| crystal | space group | theory | average Bader volume of Gd [Å^3] | average Bader volume of Ti [Å^3] | average Bader volume of O [Å^3] |
|---|---|---|---|---|---|
| Gd2TiO5 | Pnma | DFT (r2SCAN) | 14.6 | 7.3 | 14.2 |